Computed values

* Cr₂CaSrO₈ (space group No. 119): r2SCAN S_vib at 50 K 22 J/(mol K), S_vib at 100 K 76 J/(mol K), S_vib at 200 K 178 J/(mol K), S_vib at 298 K 258 J/(mol K), S_vib at 600 K 431 J/(mol K), S_vib at 1000 K 574 J/(mol K)
* Li4MoO5 (space group P-1): r2SCAN S_vib at 50 K 5 J/(mol K), S_vib at 100 K 27 J/(mol K), S_vib at 200 K 94 J/(mol K), S_vib at 298 K 159 J/(mol K), S_vib at 600 K 306 J/(mol K), S_vib at 1000 K 427 J/(mol K)
* Zr₆ScN₈ (space group No. 225): r2SCAN S_vib at 50 K 10 J/(mol K), S_vib at 100 K 52 J/(mol K), S_vib at 200 K 164 J/(mol K), S_vib at 298 K 266 J/(mol K), S_vib at 600 K 492 J/(mol K), S_vib at 1000 K 675 J/(mol K)
* MoOF3 (space group Cm): r2SCAN+U+rVV10 S_vib at 50 K 8.0 J/(mol K), S_vib at 100 K 29.5 J/(mol K), S_vib at 200 K 74.0 J/(mol K), S_vib at 298 K 109.5 J/(mol K), S_vib at 600 K 185.0 J/(mol K), S_vib at 1000 K 246.0 J/(mol K)
* PtBiBaO₆ (space group No. 149): r2SCAN S_vib at 50 K 30.6 J/(mol K), S_vib at 100 K 77.4 J/(mol K), S_vib at 200 K 159.3 J/(mol K), S_vib at 298 K 225.9 J/(mol K), S_vib at 600 K 364.5 J/(mol K), S_vib at 1000 K 474.3 J/(mol K)
* Zn₃Ti₃C (space group No. 227): r2SCAN S_vib at 50 K 9.1 J/(mol K), S_vib at 100 K 46.2 J/(mol K), S_vib at 200 K 122.5 J/(mol K), S_vib at 298 K 179.9 J/(mol K), S_vib at 600 K 292.6 J/(mol K), S_vib at 1000 K 380.1 J/(mol K)
* Ca₄AsNTe (space group No. 63): r2SCAN+rVV10 S_vib at 50 K 24.5 J/(mol K), S_vib at 100 K 78.4 J/(mol K), S_vib at 200 K 166.6 J/(mol K), S_vib at 298 K 228.2 J/(mol K), S_vib at 600 K 344.4 J/(mol K), S_vib at 1000 K 431.9 J/(mol K)
* Ta₂NiTe₂O₁₀ (space group No. 2): r2SCAN+U S_vib at 50 K 22 J/(mol K), S_vib at 100 K 80 J/(mol K), S_vib at 200 K 200 J/(mol K), S_vib at 298 K 303 J/(mol K), S_vib at 600 K 525 J/(mol K), S_vib at 1000 K 706 J/(mol K)
* RuCoBiO₆ (space group No. 149): r2SCAN+U S_vib at 50 K 13.5 J/(mol K), S_vib at 100 K 44.1 J/(mol K), S_vib at 200 K 112.5 J/(mol K), S_vib at 298 K 172.8 J/(mol K), S_vib at 600 K 307.8 J/(mol K), S_vib at 1000 K 416.7 J/(mol K)
* layered perovskite TiLaKO₄: r2SCAN S_vib at 50 K 11.2 J/(mol K), S_vib at 100 K 43.4 J/(mol K), S_vib at 200 K 108.5 J/(mol K), S_vib at 298 K 160.3 J/(mol K), S_vib at 600 K 268.8 J/(mol K), S_vib at 1000 K 354.2 J/(mol K)
* ZnSrPF (space group No. 129): r2SCAN S_vib at 50 K 10.8 J/(mol K), S_vib at 100 K 37.6 J/(mol K), S_vib at 200 K 87.2 J/(mol K), S_vib at 298 K 122.4 J/(mol K), S_vib at 600 K 188.8 J/(mol K), S_vib at 1000 K 239.2 J/(mol K)
* half-Heusler NiHfSi: r2SCAN S_vib at 50 K 5.1 J/(mol K), S_vib at 100 K 21.0 J/(mol K), S_vib at 200 K 54.3 J/(mol K), S_vib at 298 K 79.5 J/(mol K), S_vib at 600 K 129.0 J/(mol K), S_vib at 1000 K 166.5 J/(mol K)